| Formula | Symmetry | System | Theory | Remark | Result |
|---|---|---|---|---|---|
| chalcopyrite AGSe | - | Ag-on-Ga antisite (Ag_Ga) | r2SCAN+rVV10 with HSE06 band edges | further charges may be stable | transition level above valence band (-1/-2) 1.05 eV; transition level below conduction band (-1/-2) 0.39 eV |
| baddeleyite-type titania | P21/c, #14 | vacant Ti site (Va_Ti) | HSE06 | further charges may be stable | transition level above valence band (+2/0) 0.87 eV; transition level below conduction band (+2/0) 2.97 eV; transition level above valence band (0/-4) 1.75 eV; transition level below conduction band (0/-4) 2.08 eV |
| 4H-silicon carbide | P63mc, #186 | Mg at the Si position complexed with O at the C position (Mg_Si–O_C) | r2SCAN | at or just beyond a band edge in HSE06 | transition level above valence band (+2/+1) -0.35 eV |
| Cu2HgSiTe2S2 | C2, #5 | vacant Te site (Va_Te) | DD-RSH-CAM | further charges may be stable | transition level above valence band (+2/0) 0.11 eV; transition level below conduction band (+2/0) 1.18 eV; transition level above valence band (0/-1) 0.99 eV; transition level below conduction band (0/-1) 0.30 eV |
| Ba4In2Te2Se5 | P4/mbm, #127 | In-on-Ba antisite (In_Ba), at (x, y, z) = (0.15, 0.66, 0), Wyckoff 4g | r2SCAN+rVV10 with HSE06 band edges | - | transition level above valence band (+1/0) 0.95 eV; transition level below conduction band (+1/0) 1.71 eV; transition level above valence band (0/-1) 1.01 eV; transition level below conduction band (0/-1) 1.66 eV |
| AlTaO4 | I41md | Ta on Al's site | HSE06 | - | transition level above valence band (-1/-2) 4.08 eV; transition level below conduction band (-1/-2) 0.20 eV |
| monoclinic ZrO2 | P21/c | N on O's site next to N on O's site | HSE06 | - | transition level above valence band (+1/-2) 2.66 eV; transition level below conduction band (+1/-2) 2.55 eV |
| Sc3InS6 | R3, #146 | Zr at the Sc position (Zr_Sc), 3a position with (x, y, z) = (0, 0, 0.2) | r2SCAN with HSE06 band edges | - | transition level above valence band (+1/0) 2.33 eV; transition level below conduction band (+1/0) 0.07 eV |
| Ta2Ni3S8 | Pbam, #55 | Ni-on-Ta antisite (Ni_Ta) | r2SCAN with HSE06 band edges | - | transition level above valence band (+1/0) 0.29 eV; transition level below conduction band (+1/0) 0.80 eV; transition level above valence band (0/-1) 0.93 eV; transition level below conduction band (0/-1) 0.16 eV |
| monoclinic hafnia | P21/c, #14 | S at the O position complexed with Ta at the Hf position (S_O–Ta_Hf) | r2SCAN | a level of S_O–Ta_Hf may be missing | transition level above valence band (+3/+1) 0.95 eV; transition level above valence band (+1/0) 3.63 eV; transition level above valence band (0/-1) 4.08 eV |
| monoclinic gallium(III) oxide | - | S at the O position complexed with S at the O position (S_O–S_O) | r2SCAN | - | transition level above valence band (+2/0) 1.24 eV |
| yttrium(III) selenide (Y2Se3) | Fddd, No. 70 | substitutional Mn on the Y site, on the 16g position, fractional coordinates 0.12, 0.12, 0.04 | r2SCAN+rVV10 with HSE06 band edges | - | transition level above valence band (+1/0) 0.43 eV; transition level below conduction band (+1/0) 1.64 eV; transition level above valence band (0/-1) 0.93 eV; transition level below conduction band (0/-1) 1.15 eV |
| ordered CdSnAs0.5P1.5 | C2, #5 | H at an interstitial site (H_i) | r2SCAN+rVV10 with HSE06 band edges | - | transition level above valence band (+1/0) 0.96 eV; transition level below conduction band (+1/0) 0.01 eV |
| chalcopyrite zinc silicon phosphide | I-42d, #122 | Li at the Zn position (Li_Zn) | DD-RSH-CAM | - | transition level above valence band (0/-1) 0.04 eV; transition level below conduction band (0/-1) 1.99 eV |
| RbSb2 | C2/m, #12 | C at the Sb position (C_Sb), lattice site 4i, frac. coords [0.1, 0, 0.61] | r2SCAN+rVV10 with HSE06 band edges | - | transition level above valence band (+1/0) 0.09 eV; transition level below conduction band (+1/0) 0.80 eV; transition level above valence band (0/-1) 0.54 eV; transition level below conduction band (0/-1) 0.34 eV |
| rutile stannic oxide | - | N at the O position (N_O) | r2SCAN with HSE06 band edges | further charges may be stable | transition level above valence band (0/-1) 2.57 eV; transition level below conduction band (0/-1) 0.27 eV |
| Sm2Ti2O5S2 | I4/mmm, #139 | vacant Ti site (Va_Ti) | r2SCAN with HSE06 band edges | 4f levels left out | transition level above valence band (-3/-4) 0.37 eV; transition level below conduction band (-3/-4) 1.61 eV |
| γ-indium monoselenide | R3m, #160 | H at an interstitial site (H_i) | HSE06 | - | transition level above valence band (+1/-1) 0.80 eV; transition level below conduction band (+1/-1) 0.35 eV |
| Mg3TeSe2 | Cc, #9 | H at an interstitial site (H_i) | HSE06 | - | transition level above valence band (+1/-1) 1.55 eV; transition level below conduction band (+1/-1) 1.70 eV |
| n = 2 Ruddlesden–Popper Sr3Ti2O7 | - | Pm at the Sr position (Pm_Sr), crystallographic site 4e, x/a = 0, y/b = 0, z/c = 0.18 | HSE06 | 4f levels left out | transition level above valence band (+1/0) 3.46 eV; transition level below conduction band (+1/0) 0.00 eV |
| Mg(NH3)2Cl2 (magnesium chloride diammoniate) | C2/m, #12 | Pr at the Mg position (Pr_Mg) | HSE06 | The perfect crystal gains by a distortion that a defect or a carrier set off in another calculation, so it is probably unstable at 0 K, and these numbers are for the undistorted form; 4f levels left out | transition level above valence band (+1/0) 5.08 eV; transition level below conduction band (+1/0) 1.29 eV |
| B1 magnesia | - | Ti at the Mg position complexed with a vacant Mg site (Ti_Mg–Va_Mg) | r2SCAN | - | transition level above valence band (+2/+1) -0.37 eV; transition level above valence band (+1/0) -0.02 eV; transition level above valence band (0/-1) 3.51 eV; transition level above valence band (-1/-2) 5.15 eV |
| Cu2CdGeTeSe3 | Cm, #8 | H at an interstitial site (H_i) | r2SCAN+rVV10 with HSE06 band edges | - | transition level above valence band (+1/-1) 0.58 eV; transition level below conduction band (+1/-1) 0.21 eV |
| Ba2Hf3O8 | C2/m, #12 | interstitial O (O_i) | HSE06 | further charges may be stable | transition level above valence band (0/-1) 2.65 eV; transition level below conduction band (0/-1) 3.06 eV; transition level above valence band (-1/-2) 3.08 eV; transition level below conduction band (-1/-2) 2.62 eV |